Calculations on tetragonal CrNiIr2 (P4/mmm) with r2SCAN yield an energy above the hull (EAH) of 65 meV/atom, a cohesive energy E_c of 5.72 eV atom⁻¹, a DOS(E_F) of 1.28 per eV per atom, a bare Sommerfeld coefficient of 12.04 mJ/(mol K²), a mass density of 15.87 g/cm3 and a formation energy with SOC of -0.131 eV atom⁻¹. With r2SCAN, we obtain for tetragonal Rh3Ga (I4/mmm) an energy above the hull (EAH) of 14 meV/atom, a cohesive energy E_c of 5.14 eV atom⁻¹, a DOS(E_F) of 0.58 per eV per atom, a bare Sommerfeld coefficient of 5.48 mJ/(mol K²) and a mass density of 11.43 g/cm3. Calculations on cubic MnAuSb (F-43m) with r2SCAN yield an energy above the hull (EAH) of 35 meV/atom, a cohesive energy E_c of 3.26 eV atom⁻¹, a DOS(E_F) of 0.06 per eV per atom, a bare Sommerfeld coefficient of 0.45 mJ/(mol K²), a mass density of 9.40 g/cm3 and a formation energy with SOC of -0.218 eV atom⁻¹. With r2SCAN, we obtain for monoclinic Y2RhSn (P21/m) an energy above the hull (EAH) of 40 meV/atom, a cohesive energy E_c of 5.09 eV atom⁻¹, a DOS(E_F) of 0.42 per eV per atom, a bare Sommerfeld coefficient of 3.92 mJ/(mol K²), a mass density of 6.66 g/cm3 and a formation energy with SOC of -0.857 eV atom⁻¹. Calculations on monoclinic Rh4Zn5Ge (C2/m) with r2SCAN yield an energy above the hull (EAH) of 64 meV/atom, a cohesive energy E_c of 3.73 eV atom⁻¹, a DOS(E_F) of 0.27 per eV per atom, a bare Sommerfeld coefficient of 6.4 mJ/(mol K²) and a mass density of 9.90 g/cm3. Calculations on monoclinic ZrPd2Pt8 (C2/m) with r2SCAN yield an energy above the hull (EAH) of 18 meV/atom, a cohesive energy E_c of 5.82 eV atom⁻¹, a DOS(E_F) of 1.14 per eV per atom, a bare Sommerfeld coefficient of 29.6 mJ/(mol K²), a mass density of 18.01 g/cm3 and a formation energy with SOC of -0.414 eV atom⁻¹. With r2SCAN, we obtain for tetragonal ordered Hf0.2Ti0.8Ir (P4/mmm) an energy above the hull (EAH) of 43 meV/atom, a cohesive energy E_c of 7.01 eV atom⁻¹, a DOS(E_F) of 0.74 per eV per atom, a bare Sommerfeld coefficient of 3.50 mJ/(mol K²), a mass density of 14.43 g/cm3 and a formation energy with SOC of -0.933 eV atom⁻¹. Calculations on hexagonal LaRhS (P-6m2) with r2SCAN yield an energy above the hull (EAH) of 112 meV/atom, a cohesive energy E_c of 5.64 eV atom⁻¹, a DOS(E_F) of 0.10 per eV per atom, a bare Sommerfeld coefficient of 0.66 mJ/(mol K²) and a mass density of 7.63 g/cm3. With r²SCAN+rVV10, we obtain for Cs3PaPu2Se6 (C2/m) an energy above the hull (EAH) of 0.0 meV/atom, a cohesive energy E_c of 4.50 eV atom⁻¹, a DOS(E_F) of 0.83 per eV per atom, a bare Sommerfeld coefficient of 23.3 mJ/(mol K²), a mass density of 6.52 g/cm3 and a formation energy with SOC of -1.737 eV atom⁻¹. With r2SCAN, we obtain for hexagonal SrHfCu4Al2 (P-6m2) an energy above the hull (EAH) of 79 meV/atom, a cohesive energy E_c of 4.10 eV atom⁻¹, a DOS(E_F) of 0.37 per eV per atom, a bare Sommerfeld coefficient of 7.04 mJ/(mol K²), a mass density of 6.74 g/cm3 and a formation energy with SOC of -0.239 eV atom⁻¹. With r2SCAN, we obtain for La3Y (I4/mmm) an energy above the hull (EAH) of 34 meV/atom, a cohesive energy E_c of 3.94 eV atom⁻¹, a DOS(E_F) of 1.63 per eV per atom, a bare Sommerfeld coefficient of 15.40 mJ/(mol K²) and a mass density of 5.79 g/cm3. Calculations on hexagonal ScNi6Sn6 (P6/mmm) with r2SCAN yield an energy above the hull (EAH) of 69 meV/atom, a cohesive energy E_c of 4.21 eV atom⁻¹, a DOS(E_F) of 0.41 per eV per atom, a bare Sommerfeld coefficient of 12.7 mJ/(mol K²), a mass density of 8.74 g/cm3 and a formation energy with SOC of -0.242 eV atom⁻¹. With r2SCAN, we obtain for tetragonal ZrPd2Pt5 (I4/mmm) an energy above the hull (EAH) of 0.0 meV/atom, a cohesive energy E_c of 5.88 eV atom⁻¹, a DOS(E_F) of 1.07 per eV per atom, a bare Sommerfeld coefficient of 20.24 mJ/(mol K²), a mass density of 16.88 g/cm3 and a formation energy with SOC of -0.572 eV atom⁻¹. With r2SCAN, we obtain for cubic Sr2IrPtZn6 (Fm-3m) an energy above the hull (EAH) of 51 meV/atom, a cohesive energy E_c of 2.93 eV atom⁻¹, a DOS(E_F) of 0.19 per eV per atom, a bare Sommerfeld coefficient of 4.4 mJ/(mol K²), a mass density of 7.10 g/cm3 and a formation energy with SOC of -0.406 eV atom⁻¹. Calculations on tetragonal ordered MnNi2Ga0.5Al0.5 (P4/mmm) with r2SCAN yield an energy above the hull (EAH) of 0.0 meV/atom, a cohesive energy E_c of 4.39 eV atom⁻¹, a DOS(E_F) of 0.38 per eV per atom, a bare Sommerfeld coefficient of 3.56 mJ/(mol K²) and a mass density of 7.64 g/cm3. With r2SCAN, we obtain for Sc5Pd2As (I4/mcm) an energy above the hull (EAH) of 62 meV/atom, a cohesive energy E_c of 4.74 eV atom⁻¹, a DOS(E_F) of 0.71 per eV per atom, a bare Sommerfeld coefficient of 13.28 mJ/(mol K²) and a mass density of 5.33 g/cm3.